ZrAsTe [Immm, orthorhombic], temperature: 600; Boltzmann equation in r2SCAN+rVV10 (remark: without scattering by electrons; metallic, and in good metals electrons carry most of the heat; the lattice part leaves out scattering by electrons, so may be too high); directionally averaged lattice thermal conductivity κL at 600 K from the r2SCAN phonon BTE: 5.08 W/(m K); lattice thermal conductivity along the least conductive direction at 600 K (BTE, r2SCAN): 3.58 W/(m K); lattice thermal conductivity anisotropy ratio κ_max/κ_min at 600 K (BTE, r2SCAN): 2.06